Task: estimate the r²SCAN result for Sc2CrMnCSi2 in No. 8 (remark: doubtful).
Answer: net magnetic moment 0.31 μB/formula unit

Task: estimate the r²SCAN+rVV10 result for HgTl2Sb in No. 123.
Answer: total magnetic moment 0.00 μB per formula unit